{"formula": "ordered Zr0.5Ti0.5In0.5Al0.5", "sg": "P4mm, no. 99", "xc": "r2SCAN meta-GGA", "mean Zr Bader volume [Å³]": 17.6, "mean Ti Bader volume [Å³]": 13.8, "mean In Bader volume [Å³]": 24.5, "mean Al Bader volume [Å³]": 20.2}
{"formula": "SrAu4Si2", "sg": "Cmmm, no. 65", "xc": "r2SCAN meta-GGA", "mean Sr Bader volume [Å³]": 17.2, "mean Au Bader volume [Å³]": 22.0, "mean Si Bader volume [Å³]": 15.1}
{"formula": "K3Pt2S4", "sg": "Cmcm, no. 63", "xc": "r2SCAN+rVV10", "mean K Bader volume [Å³]": 21.7, "mean Pt Bader volume [Å³]": 25.3, "mean S Bader volume [Å³]": 29.6}
{"formula": "ErAuAl", "sg": "Pnma, no. 62", "xc": "r2SCAN meta-GGA", "mean Er Bader volume [Å³]": 16.1, "mean Au Bader volume [Å³]": 33.6, "mean Al Bader volume [Å³]": 10.8}
{"formula": "CaYZn2", "sg": "P4/mmm, no. 123", "xc": "r2SCAN meta-GGA", "mean Ca Bader volume [Å³]": 14.6, "mean Y Bader volume [Å³]": 18.4, "mean Zn Bader volume [Å³]": 30.0}
{"formula": "CaRh4Si3", "sg": "P4/mmm", "xc": "r2SCAN meta-GGA", "mean Ca Bader volume [Å³]": 12.6, "mean Rh Bader volume [Å³]": 18.8, "mean Si Bader volume [Å³]": 12.7}
{"formula": "C9H16B9NO", "sg": "P-1", "xc": "r2SCAN+rVV10", "mean C Bader volume [Å³]": 10.9, "mean H Bader volume [Å³]": 8.4, "mean B Bader volume [Å³]": 5.8, "mean O Bader volume [Å³]": 14.2, "mean N Bader volume [Å³]": 15.2}
{"formula": "IrTeI", "sg": "P21/m", "xc": "r2SCAN+rVV10", "mean Ir Bader volume [Å³]": 20.2, "mean Te Bader volume [Å³]": 30.3, "mean I Bader volume [Å³]": 33.2}
{"formula": "Ba5Al5P", "sg": "P-6m2, no. 187", "xc": "r2SCAN meta-GGA", "mean Ba Bader volume [Å³]": 30.4, "mean Al Bader volume [Å³]": 27.2, "mean P Bader volume [Å³]": 49.2}
{"formula": "CrNi3Sb4", "sg": "P-3m1, no. 164", "xc": "r2SCAN meta-GGA", "mean Cr Bader volume [Å³]": 12.8, "mean Ni Bader volume [Å³]": 13.0, "mean Sb Bader volume [Å³]": 23.3}
{"formula": "SrInBi4", "sg": "Cmcm, no. 63", "xc": "r2SCAN+rVV10", "mean Sr Bader volume [Å³]": 21.5, "mean In Bader volume [Å³]": 29.8, "mean Bi Bader volume [Å³]": 36.6}
{"formula": "La2CoRhN", "sg": "P4/mmm, no. 123", "xc": "r2SCAN meta-GGA", "mean La Bader volume [Å³]": 20.8, "mean Co Bader volume [Å³]": 15.8, "mean Rh Bader volume [Å³]": 27.8, "mean N Bader volume [Å³]": 11.7}
{"formula": "Li3PaO4", "sg": "I4/mmm, no. 139", "xc": "r2SCAN meta-GGA", "mean Li Bader volume [Å³]": 3.1, "mean Pa Bader volume [Å³]": 15.5, "mean O Bader volume [Å³]": 15.1}
{"formula": "ordered Sr0.8Ca0.2O", "sg": "I4/m, no. 87", "xc": "r2SCAN meta-GGA", "mean Sr Bader volume [Å³]": 16.8, "mean Ca Bader volume [Å³]": 12.5, "mean O Bader volume [Å³]": 17.1}
{"formula": "Y2Zn2Se", "sg": "R-3m", "xc": "r2SCAN meta-GGA", "mean Y Bader volume [Å³]": 16.7, "mean Zn Bader volume [Å³]": 22.2, "mean Se Bader volume [Å³]": 32.8}
{"formula": "Mg2CoGa", "sg": "P63/mmc", "xc": "r2SCAN meta-GGA", "mean Mg Bader volume [Å³]": 7.0, "mean Co Bader volume [Å³]": 28.9, "mean Ga Bader volume [Å³]": 23.7}
{"formula": "BaPd2Zn9", "sg": "I41/amd, no. 141", "xc": "r2SCAN meta-GGA", "mean Ba Bader volume [Å³]": 24.7, "mean Pd Bader volume [Å³]": 19.5, "mean Zn Bader volume [Å³]": 15.3}
{"formula": "Ag4CuCl7", "sg": "Cm, no. 8", "xc": "r2SCAN+U+rVV10", "mean Ag Bader volume [Å³]": 18.1, "mean Cu Bader volume [Å³]": 10.7, "mean Cl Bader volume [Å³]": 23.6}
{"formula": "KLaSiSe4", "sg": "P21, no. 4", "xc": "r2SCAN+rVV10", "mean K Bader volume [Å³]": 22.1, "mean La Bader volume [Å³]": 22.0, "mean Si Bader volume [Å³]": 7.8, "mean Se Bader volume [Å³]": 37.3}
{"formula": "C16H12N2NiO5", "sg": "P-1, no. 2", "xc": "r2SCAN+rVV10", "mean N Bader volume [Å³]": 12.8, "mean H Bader volume [Å³]": 5.5, "mean Ni Bader volume [Å³]": 9.3, "mean C Bader volume [Å³]": 9.9, "mean O Bader volume [Å³]": 16.3}
{"formula": "beta-lithium phosphate", "xc": "r2SCAN meta-GGA", "mean Li Bader volume [Å³]": 3.0, "mean P Bader volume [Å³]": 2.8, "mean O Bader volume [Å³]": 16.2}
{"formula": "Li4CoCl6", "sg": "Cc, no. 9", "xc": "r2SCAN+U", "mean Li Bader volume [Å³]": 3.9, "mean Co Bader volume [Å³]": 12.6, "mean Cl Bader volume [Å³]": 35.4}
{"formula": "ordered EuI0.5Br1.5", "sg": "P63mc, no. 186", "xc": "r2SCAN+rVV10", "mean Eu Bader volume [Å³]": 21.6, "mean I Bader volume [Å³]": 51.9, "mean Br Bader volume [Å³]": 41.7}
{"formula": "Ba2Mg17", "sg": "R-3m, no. 166", "xc": "r2SCAN meta-GGA", "mean Ba Bader volume [Å³]": 32.3, "mean Mg Bader volume [Å³]": 26.0}